Computed values

Compound; Symmetry; Theory; Result
ZnSnTe2; R3m; HSE06 hybrid DFT; cell volume (hexagonal axes, 12 atoms) 388.4 Å³
NbSi; Cmmm; LAK; cell volume (Z = 2) 64.26 Å³
BaAu2SnSe4; I222; r2SCAN meta-GGA; cell volume (Z = 2) 476.9 Å³
Tl2ZrO3; Cmcm; HSEsol; "cell volume 439.2 Å³; number of formula units Z 4"
PuGe2; C2/c; MACE-MPA-0 (machine-learned potential); "cell volume 261.0 Å³; number of atoms in the cell 12"
DyMnC4; Pbam; DFT (PBE); "cell volume (24 atoms) 221.3 Å³; volume per atom 9.220 Å³"
AlGeTe; R-3m; r²SCAN+D4; "cell volume (hexagonal axes) 510.3 Å³; number of atoms in the cell 18; volume per atom 28.35 Å³"
Hf3V2; P3m1; DFT (PBEsol); "cell volume 186.2 Å³; number of formula units Z 2; volume per atom 18.62 Å³"
MgTiPt; P-3m1; r2SCAN meta-GGA; "cell volume (Z = 2) 100.1 Å³; volume per atom 16.68 Å³"
MoAl5; P6322; DFT (PBEsol); cell volume (12 atoms) 182.0 Å³
KNa2CoO4; I-42m; r²SCAN+U; "cell volume 232.6 Å³; number of atoms in the cell 16; volume per atom 14.54 Å³"
dilithium disulfide; P-1; HSE06 hybrid DFT; cell volume (4 atoms) 71.18 Å³
Ag2CO3; C2/c; PET-OMat-S (machine-learned potential); "cell volume 352.2 Å³; number of atoms in the cell 24; volume per atom 14.68 Å³"
ordered Sn0.5Ge0.5C; R3m; DFT (PBE); "cell volume (hexagonal axes) 172.1 Å³; number of atoms in the cell 12; volume per atom 14.35 Å³"
Ba2Ru2O7; Fd-3m; r2SCAN meta-GGA; "cell volume (88 atoms) 1216 Å³; volume per atom 13.82 Å³"
Na2LiAlF6; R-3; r2SCAN meta-GGA; cell volume (hexagonal axes, Z = 3) 312.3 Å³